{"formula": "CrAgRb2Cl6", "sg": "#164", "xc": "r2SCAN+rVV10", "cell volume (10 atoms) [Å³]": 265.9, "volume per atom [Å³]": 26.59}
{"formula": "NbNaSe2", "sg": "#194", "xc": "PET-MAD-S 1.6 (machine-learned potential)", "cell volume [Å³]": 163.6, "number of atoms in the cell": 8, "volume per atom [Å³]": 20.45}
{"formula": "titanium(IV) oxide", "sg": "#15", "xc": "SCAN", "cell volume (48 atoms) [Å³]": 767.0}
{"formula": "zirconium monotelluride", "sg": "#109", "xc": "CAM-B3LYP", "cell volume (8 atoms) [Å³]": 191.3}
{"formula": "Cd2ZnMgTe4", "sg": "#8", "xc": "GGA-PBEsol", "cell volume (16 atoms) [Å³]": 516.7}
{"formula": "TaNiGe", "sg": "Pnma", "xc": "r²SCAN", "cell volume (Z = 4) [Å³]": 167.6}
{"formula": "Ti4LaBa2LiO12", "sg": "#139", "xc": "LDA", "cell volume (40 atoms) [Å³]": 468.0}
{"formula": "AlRh2", "sg": "#62", "xc": "r²SCAN", "cell volume [Å³]": 162.6, "number of atoms in the cell": 12}
{"formula": "SnNi10Si", "sg": "#12", "xc": "PET-OMat-S (machine-learned potential)", "cell volume [Å³]": 275.2, "number of atoms in the cell": 24, "volume per atom [Å³]": 11.47}
{"formula": "CoTa", "sg": "#187", "xc": "EAM (force field)", "cell volume [Å³]": 27.85, "number of formula units Z": 1, "volume per atom [Å³]": 13.92}
{"formula": "Ti5ScN6", "sg": "#12", "xc": "r2SCAN+rVV10", "cell volume (Z = 2) [Å³]": 232.6}
{"formula": "Ru2Si", "sg": "#225", "xc": "rev-vdW-DF2", "cell volume (Z = 4) [Å³]": 178.1}
{"formula": "Ga2Rh2Sr3", "sg": "#57", "xc": "r²SCAN", "cell volume (Z = 4) [Å³]": 697.5}
{"formula": "Zn2Sb", "sg": "#129", "xc": "GGA-PBE", "cell volume [Å³]": 126.2, "number of atoms in the cell": 6}
{"formula": "Zr2LiN3", "sg": "#151", "xc": "r²SCAN", "cell volume (36 atoms) [Å³]": 422.6}
{"formula": "Hf2Th", "sg": "#191", "xc": "r²SCAN", "cell volume (3 atoms) [Å³]": 78.63}
{"formula": "Hg4OTe3", "sg": "#156", "xc": "HSE", "cell volume (Z = 1) [Å³]": 245.8}
{"formula": "CdLiSb", "sg": "#186", "xc": "PET-OMat-S+D3(BJ) (machine-learned potential)", "cell volume [Å³]": 139.6, "number of formula units Z": 2}
{"formula": "AlAu2Ti", "sg": "#123", "xc": "PET-OMat-S (machine-learned potential)", "cell volume [Å³]": 67.29, "number of formula units Z": 1}
{"formula": "CuIn2S4", "sg": "P63mc", "xc": "rev-vdW-DF2", "cell volume [Å³]": 312.9, "number of formula units Z": 2, "volume per atom [Å³]": 22.35}
{"formula": "Bi2NdO4Br", "sg": "#123", "xc": "r²SCAN", "cell volume (8 atoms) [Å³]": 145.5, "volume per atom [Å³]": 18.19}
{"formula": "Cr3HfN4", "sg": "#65", "xc": "GGA-PBEsol", "cell volume (Z = 2) [Å³]": 149.6, "volume per atom [Å³]": 9.351}
{"formula": "PbSr3SeS3", "sg": "#129", "xc": "r2SCAN+rVV10", "cell volume [Å³]": 443.7, "number of formula units Z": 2}
{"formula": "barium diselenide", "sg": "#139", "xc": "PBE+D3(BJ)", "cell volume [Å³]": 191.6, "number of atoms in the cell": 6}
{"formula": "Pd5Te", "sg": "#12", "xc": "r²SCAN", "cell volume [Å³]": 193.8, "number of formula units Z": 2, "volume per atom [Å³]": 16.15}
{"formula": "HfScAsP", "sg": "#160", "xc": "r2SCAN+rVV10", "cell volume (hexagonal axes, 12 atoms) [Å³]": 227.2, "volume per atom [Å³]": 18.93}
{"formula": "C14 HfAl2", "sg": "P63/mmc", "xc": "r²SCAN", "cell volume [Å³]": 205.0, "number of atoms in the cell": 12}
{"formula": "PuScPbO6", "sg": "#163", "xc": "r²SCAN", "cell volume (Z = 2) [Å³]": 274.3}
{"formula": "SnK3S3", "sg": "#148", "xc": "r2SCAN+rVV10", "cell volume (hexagonal axes, Z = 6) [Å³]": 1242}
{"formula": "Ba3Bi2O", "sg": "Cmcm", "xc": "r2SCAN+rVV10", "cell volume (24 atoms) [Å³]": 842.2, "volume per atom [Å³]": 35.09}
{"formula": "SnHf3O8", "sg": "#115", "xc": "GGA-PBE", "cell volume (Z = 1) [Å³]": 137.7}
{"formula": "gallium(III) antimonide-I", "xc": "r²SCAN", "cell volume (8 atoms) [Å³]": 230.8}